formula, symmetry, method, remark, result
galenobismutite (PbBi2S4), -, RPBE, it relaxed far from the starting structure, unit cell volume 807.8 Å³; number of atoms in the cell 28
LiLaAg2, P4/mmm, PET-OMAD-S (machine-learned potential), -, unit cell volume 91.69 Å³; number of atoms in the cell 4
InSb2Se, C2/m, r2SCAN+rVV10, -, unit cell volume 499.7 Å³; number of formula units Z 4; volume per atom 31.23 Å³
Cd3Zn2TeSe4, Cm, PBEsol, -, unit cell volume 533.3 Å³; number of atoms in the cell 20
SmRu2Ge2, I4/mmm, PBE, -, unit cell volume (10 atoms) 183.1 Å³
SrInAs, P4/nmm, r2SCAN+rVV10, -, unit cell volume 180.8 Å³; number of formula units Z 2; volume per atom 30.14 Å³
In6AlP2Sb5, R3m, r²SCAN, -, unit cell volume (hexagonal axes) 1324 Å³; number of atoms in the cell 42; volume per atom 31.53 Å³
WRh3, P6_3/mmc, HSEsol, -, unit cell volume (Z = 2) 108.4 Å³
MgZn3O4, R-3m, SevenNet-l3i5 (machine-learned potential), -, unit cell volume (hexagonal axes) 241.3 Å³; number of formula units Z 3
Sn2InTaO6, P4/mmm, PBE, -, unit cell volume 140.6 Å³; number of atoms in the cell 10
AuInSeTe, P3m1, PBE, -, unit cell volume 126.9 Å³; number of atoms in the cell 4
NaTi5Se8, C2/m, r²SCAN, -, unit cell volume 600.3 Å³; number of atoms in the cell 28
W3Pt, Pm-3n, PBEsol, -, unit cell volume (Z = 2) 124.2 Å³
alpha-quartz silica, -, AM05, -, unit cell volume (9 atoms) 112.7 Å³
Sn2ClF3, P2_13, r²SCAN, -, unit cell volume (24 atoms) 479.8 Å³
LaCu2Si2, I4/mmm, PBE, -, unit cell volume (Z = 2) 172.5 Å³